## La2Pd2In [P4/mbm, #127]
DFT (r2SCAN) results
maximum phonon energy: 18 meV

## Bi16O25 [I-42m, #121]
DFT (r2SCAN) results
D_calc: 9.10 g/cm³
energy relative to the most stable decomposition products: 45 meV per atom
E_coh per atom: 3.84 eV/atom

## Ca2P [Fm-3m, #225]
r2SCAN+rVV10 results
mean Bader atomic volume of calcium: 16.0 Å³
mean Bader atomic volume of phosphorus: 46.2 Å³

## HfPdGa5 [P4/mmm, #123]
DFT (r2SCAN) results
elastic constant C11: 163 GPa
elastic constant C12: 62.0 GPa
elastic constant C13: 87.5 GPa
elastic constant C33: 175 GPa
elastic constant C44: 33.4 GPa
elastic constant C66: 24.9 GPa

## MgTi2FeIr2Ga2 [P-4m2, #115]
DFT (r2SCAN) results
closest Ti–Fe contact distance: 2.60 Å
closest Ti–Ir contact distance: 2.60 Å
closest Fe–Ga contact distance: 2.62 Å
closest Ir–Ga contact distance: 2.62 Å
closest Mg–Ga contact distance: 2.69 Å

## a-Al50N50, substitutional cobalt impurity at the aluminum site (Co_Al)
hybrid DFT (HSE06) results
remark: this method missed its lab check in oxides; a learned potential made the glass; only 3 of 6 sites gave a value; often inside a band
σ of the vertical level E − E_V over sites, q = -1 → -2: 0.46 eV

## Pt3Au2, (0001) film, about 12 Å thick ({111} on the underlying cubic axes), with Cu for the outermost Pt
DFT (PBEsol) results
WF: 4.77 eV

## LaIr6Ge6 [P6/mmm, #191]
DFT (r2SCAN) results
bulk resistivity times mean free path along the axis where the product is largest: 61.3 ×10⁻¹⁶ Ω m²